DFT results

compound & symmetry & functional & total spin moment [μB per formula unit] \\
\hline
MoVCr2O8 & Cm & r²SCAN+U & 7.00 \\